tetragonal AgCuHgSnS4 (space group I-4); r2SCAN meta-GGA; average phonon frequency: 169 cm-1; Debye temperature from the mean phonon frequency: 325 K; maximum phonon gap width Δω_max: 68 cm-1; vibrational zero-point energy: 31.5 meV per atom; constant-volume specific heat (Cv, 298 K): 0.299 J/g·K
orthorhombic WO2F2 (space group Cmcm); r2SCAN+rVV10; centroid of the W-projected phonon DOS: 206 cm-1; centroid of the O-projected phonon DOS: 496 cm-1; centroid of the F-projected phonon DOS: 352 cm-1
cubic Mn4P6N12S (space group I-43m); r2SCAN meta-GGA; centroid of the Mn-projected phonon DOS: 189 cm-1; centroid of the P-projected phonon DOS: 583 cm-1; centroid of the N-projected phonon DOS: 660 cm-1; centroid of the S-projected phonon DOS: 250 cm-1
orthorhombic SrMgSn (space group Pnma); r2SCAN meta-GGA; average phonon frequency: 131 cm-1; Debye temperature from the mean phonon frequency: 251 K; maximum phonon gap width Δω_max: 36 cm-1; vibrational zero-point energy: 24.3 meV per atom; constant-volume specific heat (Cv, 298 K): 0.312 J/g·K